r²SCAN run on Ti6Cu2O13 (space group C2/m, no. 12), (110) facet, on: cation finished: H2O adsorption energy at a metal or metalloid cation site = -0.94 eV, NH3 adsorption energy at a metal or metalloid cation site = -1.17 eV, ΔΔE_ads(H2O − NH3) at a metal/metalloid ion site = 0.22 eV